Calculated properties

Formula; Symmetry; Theory; Result
Al₄Au₃GeLa₂; P4̄m2; r²SCAN; ρλ along the worst axis 35.1 ×10⁻¹⁶ Ω m²
IrS₄; P2₁/c; r2SCAN+rVV10; ρλ along the worst axis 76.4 ×10⁻¹⁶ Ω m²
ordered Zr₂.₅Ti₀.₅Zn₂; P4/mmm; r²SCAN; ρλ along the worst axis 38.1 ×10⁻¹⁶ Ω m²
La₃PdZn₃; Imm2; r²SCAN; "ρλ along the worst axis 29.2 ×10⁻¹⁶ Ω m²; spin polarization of the current -8 %"
Al₅NiRh₄; P4/mmm; r²SCAN; ρλ along the worst axis 21.4 ×10⁻¹⁶ Ω m²
Ag₇SrZn₅; Imm2; r²SCAN; ρλ along the worst axis 13.8 ×10⁻¹⁶ Ω m²
Mn₂MoPt₉; P4/mmm; r²SCAN; "ρλ along the worst axis 25.0 ×10⁻¹⁶ Ω m²; spin polarization of the current 11 %"
BiY₆Zn₂; Immm; r²SCAN; ρλ along the worst axis 74.1 ×10⁻¹⁶ Ω m²
AlAu₄In₂Sr; R3̄m; r²SCAN; ρλ along the worst axis 53.5 ×10⁻¹⁶ Ω m²
CaIrGaAl3; Pmma; r²SCAN; ρλ along the worst axis 32.3 ×10⁻¹⁶ Ω m²
PSeTe₂Y₄; P2/m; r2SCAN+rVV10; ρλ along the worst axis 45.2 ×10⁻¹⁶ Ω m²
BaPdZnSn2; P4/nmm; r²SCAN; ρλ along the worst axis 36.7 ×10⁻¹⁶ Ω m²
EuCuOSe; P4/nmm; r²SCAN; "ρλ along the worst axis 77.3 ×10⁻¹⁶ Ω m²; spin polarization of the current -14 %"
Ag₂Au₂Ga; Cmcm; r²SCAN; ρλ along the worst axis 12.3 ×10⁻¹⁶ Ω m²
GaNiSr; P4/nmm; r²SCAN; ρλ along the worst axis 28.3 ×10⁻¹⁶ Ω m²
As₂Pd₂Pr; I4/mmm; r²SCAN; ρλ along the worst axis 20.9 ×10⁻¹⁶ Ω m²
CaGa₈Ni₄; I4/mmm; r²SCAN; ρλ along the worst axis 20.9 ×10⁻¹⁶ Ω m²
Fe₂InNb; P4/mmm; r²SCAN; ρλ along the worst axis 26.9 ×10⁻¹⁶ Ω m²
TaNb4W3; Pmna; r²SCAN; ρλ along the worst axis 6.19 ×10⁻¹⁶ Ω m²
Pd₃Zr₂; Cmcm; r²SCAN; ρλ along the worst axis 21.6 ×10⁻¹⁶ Ω m²
Co₃MnP₄; Pm; r²SCAN; "ρλ along the worst axis 44.8 ×10⁻¹⁶ Ω m²; spin polarization of the current 47 %"
Co4IrGa5; P4/mmm; r²SCAN; ρλ along the worst axis 34.5 ×10⁻¹⁶ Ω m²
Sc3Mg6Ag; P21/m; r²SCAN; "ρλ along the worst axis 29.2 ×10⁻¹⁶ Ω m²; spin polarization of the current 1 %"
Au₄Ba₂GaSn₃; P4̄m2; r²SCAN; ρλ along the worst axis 27.1 ×10⁻¹⁶ Ω m²
PRu₂W; P4/mmm; r²SCAN; ρλ along the worst axis 10.6 ×10⁻¹⁶ Ω m²
CoFe; Amm2; r²SCAN; "ρλ along the worst axis 9.44 ×10⁻¹⁶ Ω m²; spin polarization of the current 67 %"
AlCrW₂; Immm; r²SCAN; ρλ along the worst axis 43.3 ×10⁻¹⁶ Ω m²
Cu₅Mg; R32; r²SCAN; ρλ along the worst axis 9.30 ×10⁻¹⁶ Ω m²
La₄S₂SeTe; P2/m; r2SCAN+rVV10; ρλ along the worst axis 74.2 ×10⁻¹⁶ Ω m²
As₃Sc₂Y; Immm; r²SCAN; ρλ along the worst axis 66.7 ×10⁻¹⁶ Ω m²
Cr₂MnNRu; Amm2; r²SCAN; ρλ along the worst axis 24.3 ×10⁻¹⁶ Ω m²
CrO₄Pt; I4₁md; r²SCAN; "ρλ along the worst axis 31.8 ×10⁻¹⁶ Ω m²; spin polarization of the current 100 %"